Within AMSET (r2SCAN's bands fitted to HSE06's, with spin-orbit coupling), BeBaSiSe4 (Ama2, orthorhombic) (temperature: 300, bands: hse06, carriers: holes, doping: 19) is found to have a hole mobility at 300 K (AMSET) of 10 cm²/Vs, an AMSET hole mobility along the second-best axis at 300 K of 12 cm²/Vs, a fraction of hole scattering due to polar phonons in the pure crystal at 300 K of 99 %, a 1/τ_POP (holes, pure crystal, 300 K) of 148.1 per ps, a hole mobility at p = 10¹⁹ cm⁻³ and 300 K (AMSET) of 17 cm²/Vs and an electrical conductivity σ computed with AMSET for 10¹⁹ cm⁻³ hole doping at 300 K of 28 S/cm.